DFT results

When ZnTi4N3 (space group P63/mmc) is calculated with r2SCAN+DMFT at 600 K with no U on the anions, paramagnetic, from the conductivity under 0.5 eV, the effective plasma frequency ω_p from the DMFT optical spectral weight below 0.5 eV is 3.99 eV.